Calculated properties

MnCo5Zn2 in #139 by r2SCAN -> net magnetic moment 0.0 μB/atom
CuMg9O10 in C2/m by r2SCAN+U -> net magnetic moment 0.0 μB/atom
Sc2Sn3Te6 in #12 by r2SCAN+rVV10 -> net magnetic moment 0.0 μB/atom
Ca2NpVO6 in #14 by r2SCAN -> net magnetic moment 0.4 μB/atom